## Na3Ag2Br5 (space group I4/mmm)
r2SCAN+rVV10 results
cell volume per atom: 24.6 A^3/atom

## ZrMnSb2 (space group P-3m1, #164)
r2SCAN results
intraband plasma frequency: 4.31 eV
square root of the mean-square Fermi velocity: 6.50 ×10⁵ m/s
ρ0λ product: 17.9 ×10⁻¹⁶ Ω m²
lowest Drude plasma frequency: 4.11 eV
plasma frequency along the direction where it is highest: 4.40 eV
ρλ product along the best axis: 16.8 ×10⁻¹⁶ Ω m²

## Al2CS (space group I-42d, #122)
HSE06 results
net magnetization: 0.00 μB per atom

## Zr7Au (space group P4/mmm, #123)
PBEsol results
DOS within ~0.2 eV of EF: 1.186 states/eV per atom
G_Hill: 35.56 GPa
Hill-averaged Young's modulus: 96.01 GPa
elastic stiffness coefficient c11: 146.6 GPa
elastic stiffness coefficient c12: 78.19 GPa
elastic stiffness coefficient c13: 94.50 GPa

## MgTi2O4 (space group R3m)
r2SCAN results
net magnetization: 0.00 μB per atom

## Sr3Ca2Bi2O2 (space group P-4m2)
HSE12s results
lowest optical-branch frequency at the BZ center (negative for an imaginary mode): -41.25 cm-1

## ReBr3 (space group R-3m)
HSE06 results
calculated minimum direct band gap: 1.48 eV
calculated Eg (with SOC): 1.45 eV
calculated lowest direct energy gap with spin–orbit effects: 1.45 eV

## C6H8O2 (space group C2/m, #12)
r2SCAN+rVV10 shifted to the HSE06 gap results
long-wavelength index of refraction: 1.62
optical dielectric constant: 2.63
index of refraction at 589 nm: 1.63
zero-frequency electronic birefringence Δn(0): 0.020
birefringence value (Δn) at λ = 589 nm: 0.021
Abbe no.: 75

## BaTi2O5 (space group C2/m, #12)
r2SCAN results
remark: has imaginary modes
optical dielectric constant: 5.08
optical refractive index: 2.25
Δn: 0.151
sub-bandgap reflectance: 0.148
electronic part of the polarisability (αel): 14.0 Å³ per formula unit
highest polar LO phonon frequency: 890 cm-1

## PtSn3S8 (space group R-3m)
r2SCAN+rVV10 results
formation energy per atom: -0.51 eV/atom

## RbNa2AcCl6 (space group R3)
r2SCAN+SOC results
valence-band spin-splitting energy: 11 meV
linear spin-splitting coefficient for holes: 0.07 eV Å
SOC-induced conduction-band spin splitting: 2 meV
conduction-band spin-splitting coefficient α: 0.12 eV Å

## ordered Mg1.5Zn0.5GeO4 (space group P-3m1, #164)
PBEsol results
lowest optical-branch frequency at the BZ center (negative for an imaginary mode): 111.2 cm-1
average high-frequency dielectric constant: 3.493
lattice thermal conductivity at 300 K, averaged over x, y and z: 3.573 W/m·K
phonon thermal conductivity perpendicular to the c-axis at 300 K: 2.785 W/m·K
lattice contribution to the c-axis thermal conductivity at 300 K: 5.148 W/m·K
lattice thermal conductivity (κxx + κyy + κzz)/3 at 300 K with one isotope per element: 3.639 W/m·K

## Cu2ZnSiS2Se2 (space group Fmm2, #42), -3% equibiaxial strain in (001)
LDA results
cell volume per atom: 18.2 A^3/atom

## KTlAl2Br8 (space group R-3, #148)
HSE06 results
calculated Eg: 5.63 eV

## A15 Nb3Pt
PBEsol+SOC results
λe-ph: 1.35
share of the total EPC constant due to the three lowest-frequency phonon branches: 33 %
superconducting critical temperature Tc: 15 K
anisotropic superconducting transition temperature: 16 K
critical temperature Tc estimated with McMillan's equation: 15 K
Allen–Dynes Tc: 16 K
experimental value: superconducting temperature = 10.9 K (argon arc-melted)

## Fr2NaGaP2 (space group Ibam, #72)
HSE06 results
calculated Eg: 1.77 eV

## olivine-type Mg2GeSe4, interstitial selenium, in the growth limit that most favours this defect
r2SCAN with HSE06 band edges results
remark: further charges may be stable
formation energy for EF in the middle of the band gap: 1.53 eV

## ordered GeSe0.8S0.2 (space group C2/m, #12), conduction-band electrons
HSE06+SOC results
300 K Seebeck coefficient when doped to 1e+18 carriers per cubic centimeter: -322 μV/K
300 K Seebeck coefficient when doped to 1e+19 carriers per cubic centimeter: -191 μV/K
300 K Seebeck coefficient when doped to 1e+20 carriers per cubic centimeter: -85 μV/K
300 K Seebeck coefficient when doped to 1e+21 carriers per cubic centimeter: -33 μV/K

## InF3 (space group R-3c, #167), vacancy on the fluorine sublattice
r2SCAN with HSE06 band edges results
FWHM at 300 K of the luminescence from hole capture by a centre of charge -1: 0.78 eV

## ordered Rb0.75K0.25I (space group Cmmm, #65), -1% equibiaxial strain in (001)
PBEsol results
lowest optical-branch frequency at the BZ center (negative for an imaginary mode): 22.54 cm-1
average high-frequency dielectric constant: 2.908
directionally averaged long-wavelength refractive index: 1.705

## Rb2CaCdSb2 (space group Ibam, #72)
r2SCAN+rVV10 results
conduction-band effective mass: 0.71 m_0

## C13H11CdCl2NO5 (space group P21)
r2SCAN+rVV10 results
Cd–O nearest-neighbor distance: 2.33 Å
Cd–Cl nearest-neighbor distance: 2.56 Å

## Cl (space group Pbca, #61), at a pressure of 6 GPa
r2SCAN-L results
hole effective mass (harmonic mean over directions): 1.960 m_0

## wurtzite-derived Mg2SbN3 (space group Cmc2_1, #36), silicon-for-antimony substitution
r2SCAN with HSE06 band edges results
(0/−1) level relative to the valence band maximum: 1.27 eV
(0/−1) level's depth below the conduction band minimum: 1.43 eV